DD-RSH-CAM predicts that a substitutional magnesium impurity at the scandium site (Mg(Sc)) in ScGeSbO6 (P42nm) (remark: further charges may be stable) has an acceptor ionization energy (0/−) of 1.70 eV and a (0/−) defect level below the bottom of the conduction band of 3.41 eV.
DD-RSH-CAM predicts that an oxygen self-interstitial (O(i)) in YP5O14 (C2/c) (remark: further charges may be stable) has a (2+/+) defect level above the top of the valence band of 1.47 eV, a (2+/+) defect level below the bottom of the conduction band of 8.88 eV, a (+/0) defect level above the top of the valence band of 4.13 eV, a donor ionization energy (+/0) of 6.22 eV, a (0/2−) defect level above the top of the valence band of 4.57 eV and a (0/2−) defect level below the bottom of the conduction band of 5.78 eV.
r²SCAN gives the fluorine–strontium complex (F(O)–Sr(Hf)) in monoclinic HfO2 (P21/c) (remark: the host may rearrange around F_O–Sr_Hf(+1)) a (+/−) defect level above the top of the valence band of 0.23 eV.
HSE06 predicts that a substitutional magnesium impurity at the scandium site (Mg(Sc)) in ScInO3 (R-3) has an acceptor ionization energy (0/−) of 0.72 eV and a (0/−) defect level below the bottom of the conduction band of 4.16 eV.
HSE06 predicts that Te on Cl's site in GaTeCl (Pnnm) has a (2+/+) defect level above the top of the valence band of 0.07 eV, a (2+/+) defect level below the bottom of the conduction band of 2.95 eV, a (+/0) defect level above the top of the valence band of 1.02 eV, a donor ionization energy (+/0) of 2.01 eV, an acceptor ionization energy (0/−) of 1.72 eV and a (0/−) defect level below the bottom of the conduction band of 1.31 eV.
DD-RSH-CAM gives S vacancy in K2Au2SnS4 (P-1) (site 2i at 0.21 0.5 0.26) (remark: further charges may be stable) a (2+/0) defect level above the top of the valence band of 1.43 eV and a (2+/0) defect level below the bottom of the conduction band of 2.03 eV.
r²SCAN gives Mg on Zr's site next to Sc on Zr's site in monoclinic ZrO2 (P21/c) a (−/3−) defect level above the top of the valence band of 0.83 eV.
r2SCAN+rVV10 with HSE06 band edges gives the calcium vacancy (V(Ca)) in SrCa2BiN (P4/mmm) an acceptor ionization energy (0/−) of 0.00 eV, a (0/−) defect level below the bottom of the conduction band of 0.83 eV, a (−/2−) defect level above the top of the valence band of 0.02 eV and a (−/2−) defect level below the bottom of the conduction band of 0.81 eV.
DD-RSH-CAM gives Te vacancy in zinc-blende CdTe (F-43m) (remark: further charges may be stable) a (2+/0) defect level above the top of the valence band of 1.14 eV and a (2+/0) defect level below the bottom of the conduction band of 0.83 eV.
DD-RSH-CAM predicts that a substitutional thallium impurity at the lead site (Tl(Pb)) in tetrabasic lead sulfate (Pb5O4(SO4)) (atomic position 4e: 0.38, 0.06, 0.62) has a (+/−) defect level above the top of the valence band of 1.34 eV and a (+/−) defect level below the bottom of the conduction band of 2.91 eV.
r2SCAN+rVV10 with HSE06 band edges gives a substitutional bromine impurity at the selenium site (Br(Se)) in monoclinic As2Se3 (P21/c) (atomic position 4e: 0.13, 0.62, 0.6) a (+/0) defect level above the top of the valence band of 1.03 eV, a donor ionization energy (+/0) of 0.97 eV, an acceptor ionization energy (0/−) of 1.51 eV and a (0/−) defect level below the bottom of the conduction band of 0.49 eV.
r2SCAN with HSE06 band edges gives cobalt in an interstitial position (Co(i)) in MgO (remark: further charges may be stable) a (3+/2+) defect level above the top of the valence band of 0.80 eV, a (3+/2+) defect level below the bottom of the conduction band of 5.74 eV, a (2+/+) defect level above the top of the valence band of 2.73 eV, a (2+/+) defect level below the bottom of the conduction band of 3.81 eV, a (+/0) defect level above the top of the valence band of 4.83 eV and a donor ionization energy (+/0) of 1.72 eV.
HSE06 gives a substitutional aluminum impurity at the germanium site (Al(Ge)) in zinc-blende GeSi an acceptor ionization energy (0/−) of 0.03 eV.
r2SCAN with HSE06 band edges predicts that a substitutional lithium impurity at the beryllium site (Li(Be)) in Zn2BeO3 (Imm2) (remark: further charges may be stable) has an acceptor ionization energy (0/−) of 0.67 eV and a (0/−) defect level below the bottom of the conduction band of 2.90 eV.
r²SCAN gives the carbon–iron complex (C(O)–Fe(Ga)) in beta-Ga2O3 (remark: the host may rearrange around C_O–Fe_Ga(+5); C_O–Fe_Ga(+5) may not be converged) a (5+/3+) defect level above the top of the valence band of 0.84 eV.
r2SCAN+rVV10 with HSE06 band edges gives Se on S's site in Janus SnSeS (P3m1) a (+/0) defect level above the top of the valence band of 0.09 eV and a donor ionization energy (+/0) of 1.53 eV.
r²SCAN gives the chlorine–hydrogen complex (Cl(O)–H(i)) in cuprite (Cu2O) a (+/0) defect level above the top of the valence band of -0.12 eV, an acceptor ionization energy (0/−) of 0.80 eV and a (−/2−) defect level above the top of the valence band of 0.96 eV.
HSE06 gives a substitutional nickel impurity at the germanium site (Ni(Ge)) in Ca4GeN4 (P21/c) a (−/2−) defect level above the top of the valence band of 2.20 eV and a (−/2−) defect level below the bottom of the conduction band of 0.25 eV.
r2SCAN with HSE06 band edges gives O on As's site in Al5As3S3 (Pmm2) (site 1c at 0.5 0 0.26) (remark: further charges may be stable) a (+/−) defect level above the top of the valence band of 1.40 eV and a (+/−) defect level below the bottom of the conduction band of 0.90 eV.
r²SCAN predicts that the zinc–zinc complex (Zn(In)–Zn(In)) in bixbyite In2O3 has a (0/2−) defect level above the top of the valence band of 0.92 eV.
r2SCAN with HSE06 band edges predicts that a substitutional arsenic impurity at the silicon site (As(Si)) in X1-La2SiO5 has a (+/−) defect level above the top of the valence band of 3.47 eV, a (+/−) defect level below the bottom of the conduction band of 2.77 eV, a (−/3−) defect level above the top of the valence band of 4.81 eV and a (−/3−) defect level below the bottom of the conduction band of 1.42 eV.
r2SCAN+rVV10 with HSE06 band edges gives F on S's site in Nb2S9 (P-1) (site 2i at 0.4 0.09 0.21) a (+/0) defect level above the top of the valence band of 0.06 eV, a donor ionization energy (+/0) of 1.98 eV, an acceptor ionization energy (0/−) of 0.70 eV and a (0/−) defect level below the bottom of the conduction band of 1.34 eV.
HSE06 gives a substitutional nitrogen impurity at the oxygen site (N(O)) in BaGe2O5 (Cmce) (site (0, 0.17, 0.4), multiplicity 8, Wyckoff letter f) an acceptor ionization energy (0/−) of 1.64 eV and a (0/−) defect level below the bottom of the conduction band of 2.26 eV.
r2SCAN with HSE06 band edges predicts that a substitutional silicon impurity at the aluminum site (Si(Al)) in Ba3Al2F12 (Pnnm) has a (+/−) defect level above the top of the valence band of 7.01 eV and a (+/−) defect level below the bottom of the conduction band of 2.20 eV.